Simulation summary

Formula, Space group, Case, Method, Energy of substitution [eV]
Cu2CdSiS2Se2, C2, "Ga substituting for Cd, 1 in 4", PET-OMat-S+D3(BJ) (machine-learned potential), 0.77